We ran WC on PtSbSe in P3m1, #156 (remark: doubtful: it includes the strain energy of another functional's geometry) and found that its formation energy is -0.37 eV per atom. When TiPd6Hg in P4/mmm is calculated with r²SCAN, the formation energy is -0.45 eV per atom. When V3Zn2C in P4_132, #213 is calculated with r²SCAN, the formation energy is -0.34 eV per atom. We ran LDA on Co4Al3Ge in P4/mmm, #123 (remark: doubtful) and found that its formation energy is -0.56 eV per atom. When RbYIn2Br6 in R3, #146 is calculated with r2SCAN+rVV10 (remark: doubtful: it includes the strain energy of another functional's geometry), the formation energy is -1.70 eV per atom. In experiments on BiCl3 (phase not stated), the formation enthalpy is -379 kJ/mol (298 K). When BiCl3 in Pnma (no spin) is calculated with r²SCAN, the formation energy is -1.14 eV per atom. We ran PBEsol on MgGe2 in P6/mmm and found that its formation energy is 0.01 eV per atom. We ran PET-OMAD-S (machine-learned potential) on In3Ga4BP8 in P3m1, #156 and found that its formation energy is -0.17 eV per atom. We ran r²SCAN on ScMg2Pt9 in P4/mmm, #123 and found that its formation energy is -0.79 eV per atom. When Bi2CoO3(SO4) in Pbcm, #57 is calculated with r2SCAN+U+rVV10, the formation energy is -1.52 eV per atom. We ran mBEEF on MgNb2Ir3 in P4/mmm, #123 and found that its formation energy is -0.54 eV per atom. We ran r²SCAN on Sc2MgNi3 in P4/mmm, #123 and found that its formation energy is -0.35 eV per atom.